Calculated properties

LiBGeO4 (space group I-4) (+1.6% biaxial strain in the (001) plane, other dimensions held) was studied in PBEsol, where its CBM effective mass equals 0.58 m0. Within PW91, H2INa2Sb (space group Pm) is found to have a CBM effective mass of 0.11 m0. BaMg2Sb2 (space group P-3m1) (P = 1.5 GPa) was studied in LDA (VWN), where its CBM effective mass equals 0.31 m0. Within r2SCAN, 3R-ZrCl2 (space group R3m) is found to have a CBM effective mass of 0.84 m0. Within r2SCAN+rVV10, BiBrMnS2 (space group C2/m) is found to have a CBM effective mass of 0.52 m0. Within GLLB-SC, BrClPd (space group P2/c) (SL with (m, n) = (2, 2)) is found to have a CBM effective mass of 0.75 m0. cubic F2Sr was studied in PBEsol, where its CBM effective mass equals 0.51 m0. Within r2SCAN, cubic Li3Sb is found to have a CBM effective mass of 0.36 m0.